r2SCAN+rVV10 gives a sheet of VSnS4 in Pmn21 (2 layers) an energy of cleavage of 0.33 J/m^2.
PET-OMat-S+D3(BJ) (machine-learned potential) gives a two-dimensional crystal of rhombohedral BiSbSeTe2 in R3m, no. 160 (2-layer) an energy of cleavage of 0.41 J/m^2.
rVV10 gives a two-dimensional crystal of rhombohedral SiBiTe3 in R-3, no. 148 (3-layer) an energy of cleavage of 0.37 J/m^2.
r2SCAN+D3(BJ) gives a sheet of Ga2SnI6 in R3 (4 layers) an energy of cleavage of 0.18 J/m^2.
r2SCAN+D3(BJ) gives a sheet of BiTeCl in P63mc (3 layers) an energy of cleavage of 0.34 J/m^2.
r2SCAN+D3(BJ) gives a sheet of NbSeTe in R3m (3 layers) an energy of cleavage of 0.51 J/m^2.
r2SCAN+rVV10 predicts that a two-dimensional crystal of monoclinic ZrSSe in P2/m, no. 10 (2-layer) has an energy of cleavage of 0.31 J/m^2.
rev-vdW-DF2 gives a two-dimensional crystal of rhombohedral Al2B4N5P in R3, no. 146 (1L) an energy of cleavage of 0.46 J/m^2.
r2SCAN+D3(BJ) gives a sheet of Hf3S2SeTe3 in R3 (4 layers) an energy of cleavage of 0.35 J/m^2.
rVV10 gives a sheet of YGaI4 in C2/m (1 layer) an energy of cleavage of 0.24 J/m^2.
PET-OMAD-S+D3(BJ) (machine-learned potential) gives a two-dimensional crystal of monoclinic TiSn3S8 in P2/m, no. 10 (2-layer) an energy of cleavage of 0.58 J/m^2.
DFT (LDA) predicts that a two-dimensional crystal of rhombohedral ordered Zr0.25Ti0.75Te2 in R-3m, no. 166 (1L) has an energy of cleavage of 0.23 J/m^2.
r2SCAN+D3(BJ)-ATM gives a two-dimensional crystal of orthorhombic ZrSnS3Se in Pmn21, no. 31 (1L) an energy of cleavage of 0.23 J/m^2.
rev-vdW-DF2 predicts that a two-dimensional crystal of tolbachite (CuCl2) (3-layer) has an energy of cleavage of 0.22 J/m^2.
DFT (LDA) gives a two-dimensional crystal of monoclinic CoPtSe4 in P2/m, no. 10 (3-layer) an energy of cleavage of 0.74 J/m^2.
r2SCAN+D3(BJ) predicts that a two-dimensional crystal of monoclinic Cu2HfSe3 in P21/m, no. 11 (1L) has an energy of cleavage of 0.39 J/m^2.